DFT results

Compound	Theory	Remark	Inverse interface capacitance with relaxed ions [m²/F]	Added equivalent oxide thickness with relaxed ions [Å]
BaF2(111)/WN(0001) stack	r2SCAN+rVV10	an idealized interface; this method failed its lab check	-0.6	-0.2